Calculated properties

LiNi2P2 in I4/mmm, no. 139 by r²SCAN => Vzz(Li) -0.03 ×10²¹ V/m², Vzz(Ni) 0.72 ×10²¹ V/m², quadrupole asymmetry parameter for nickel 0.00, absolute value of the nuclear quadrupole coupling constant of nickel 2.82 MHz, highest-frequency Ni NQR line 1.41 MHz, Vzz(P) 3.09 ×10²¹ V/m²
CuMg2GeSe4 in I-42m, no. 121 by r2SCAN+rVV10 => Vzz(Cu) 1.93 ×10²¹ V/m², quadrupole asymmetry parameter for copper 0.00, absolute value of the nuclear quadrupole coupling constant of copper 10.2 MHz, highest-frequency Cu NQR line 5.12 MHz, Vzz(Mg) -0.12 ×10²¹ V/m², quadrupole asymmetry parameter for magnesium 0.00
Fr3PaTe8 in I-42m, no. 121 by r2SCAN+rVV10 => Vzz(Pa) -14.7 ×10²¹ V/m², quadrupole asymmetry parameter for protactinium 0.00
SrMgP3O2N5 in P21/c by r²SCAN => Vzz(Sr) -6.51 ×10²¹ V/m², quadrupole asymmetry parameter for strontium 0.38, absolute value of the nuclear quadrupole coupling constant of strontium 48.0 MHz, highest-frequency Sr NQR line 7.90 MHz, Vzz(Mg) -1.58 ×10²¹ V/m², quadrupole asymmetry parameter for magnesium 0.53
ferroaxinite (Ca2FeAl2HSi4BO16) by r2SCAN+U => Vzz(B) -0.58 ×10²¹ V/m², quadrupole asymmetry parameter for boron 0.73, absolute value of the nuclear quadrupole coupling constant of boron 0.567 MHz, highest-frequency B NQR line 0.308 MHz
Hf2CoB2 in P4/mbm, no. 127 by r²SCAN => Vzz(Hf) -14.8 ×10²¹ V/m², quadrupole asymmetry parameter for hafnium 0.95, absolute value of the nuclear quadrupole coupling constant of hafnium 1205 MHz, highest-frequency Hf NQR line 233 MHz, Vzz(Co) 2.35 ×10²¹ V/m², quadrupole asymmetry parameter for cobalt 0.00
CrVO4-type VPO4 in Cmcm by r2SCAN+U => Vzz(V) 8.38 ×10²¹ V/m², quadrupole asymmetry parameter for vanadium 0.34, absolute value of the nuclear quadrupole coupling constant of vanadium 10.5 MHz, highest-frequency V NQR line 2.23 MHz, Vzz(P) -1.06 ×10²¹ V/m², quadrupole asymmetry parameter for phosphorus 0.98
K2SrSnTe4 in I-42m, no. 121 by r2SCAN+rVV10 => Vzz(K) -1.34 ×10²¹ V/m², quadrupole asymmetry parameter for potassium 0.01, absolute value of the nuclear quadrupole coupling constant of potassium 1.96 MHz, highest-frequency K NQR line 0.980 MHz, Vzz(Sr) -4.75 ×10²¹ V/m², quadrupole asymmetry parameter for strontium 0.00
La2RhZn5 in Cmcm, no. 63 by r²SCAN => Vzz(Rh) 10.4 ×10²¹ V/m², quadrupole asymmetry parameter for rhodium 0.14
Zr5CuIn4 in P4/mmm, no. 123 by r²SCAN => Vzz(Cu) -0.58 ×10²¹ V/m², quadrupole asymmetry parameter for copper 0.00, absolute value of the nuclear quadrupole coupling constant of copper 3.10 MHz, highest-frequency Cu NQR line 1.55 MHz
Sc4Au3Ga in R-3m, no. 166 by r²SCAN => Vzz(Ga) -1.60 ×10²¹ V/m², quadrupole asymmetry parameter for gallium 0.00, absolute value of the nuclear quadrupole coupling constant of gallium 6.62 MHz, highest-frequency Ga NQR line 3.31 MHz
C19H17NO2 in P-1, no. 2 by r2SCAN+rVV10 => Vzz(N) -6.27 ×10²¹ V/m², quadrupole asymmetry parameter for nitrogen 0.26, absolute value of the nuclear quadrupole coupling constant of nitrogen 3.10 MHz, highest-frequency N NQR line 2.52 MHz